triclinic Cd1 Ni1 O6 Te2 [P1, No. 1]
functional: HSE
maximum absolute site-projected moment within Ni spheres: 1.72 μ_B

Mg3Rh4Ge [I4/mmm]
functional: r²SCAN
C11: 272 GPa
C12: 93.2 GPa
C13: 98.5 GPa
C33: 242 GPa
C44: 85.2 GPa
C66: 79.6 GPa

tetragonal Ga1 Mg1 Pd4 Sc2 [P4/mmm, No. 123]
functional: r²SCAN
bare intraband plasma frequency ħω_p: 5.74 eV
minimum unscreened ħω_p over polarizations: 5.63 eV
lowest bulk plasmon energy: 12.05 eV
−ε1/ε2 at 633 nm: 0.42
solar absorptivity of the opaque material: 36 %
fraction of daylight transmitted by a 10-nm-thick film: 49 %

In5AlAs2Sb4 [P3m1], +1% biaxial strain in the (0001) plane
functional: r2SCAN+SOC
E(ε) − E(0): 1.940 meV/atom
direction-averaged in-plane stress σip (positive for tension): 0.963 GPa

tetragonal Cu3 In1 Se4 [I-42m, No. 121], (100) surface, 5.6 Å thin film
functional: HISS
calculated Eg (direct): 1.543 eV

monoclinic Co2 Hf1 Sc2 [C2/c, No. 15]
functional: r²SCAN
C44: 25.4 GPa
C55: 27.0 GPa
C66: 45.2 GPa
C15: -11.4 GPa
C25: -12.3 GPa
C35: 4.6 GPa

hexagonal Al1 Au2 Ga2 [P6_3/mmc, No. 194]
functional: r²SCAN
position of the reflectivity dip: 610 nm
reflectivity at the dip: 57 %

tetragonal Ag1 Cu7 Ir8 Re8 S32 [I-42m, No. 121], (100) surface
functional: r²SCAN
surface energy γ: 0.85 J m-2